trigonal MnIrGa in P3m1
functional: PBE
unit cell volume (6 atoms): 82.92 Å³

BaCaZr2O6 in P4/mmm
functional: CHGNet 0.3.0 (machine-learned potential)
unit cell volume: 149.0 Å³
number of formula units Z: 1

Cd5HgSe6 in P31m
functional: r²SCAN
unit cell volume (12 atoms): 347.8 Å³

YScN2 in Pmmn
functional: LDA
unit cell volume (8 atoms): 99.82 Å³
volume per atom: 12.48 Å³

rhombohedral LiAgTaNbO₆ in R3
functional: SevenNet-l3i5 (machine-learned potential)
unit cell volume (hexagonal axes): 361.9 Å³
number of atoms in the cell: 30
volume per atom: 12.06 Å³

PtCd in P4/mmm
functional: PET-MAD-S 1.6 (machine-learned potential)
unit cell volume (Z = 1): 34.12 Å³
volume per atom: 17.06 Å³

monoclinic Cs₆LaSc(AsO₄)₄ in C2/m
functional: r²SCAN
unit cell volume (56 atoms): 1060 Å³
volume per atom: 18.92 Å³

hexagonal SnSiC₂ in P6₃mc
functional: r²SCAN
unit cell volume: 105.4 Å³
number of formula units Z: 2
volume per atom: 13.17 Å³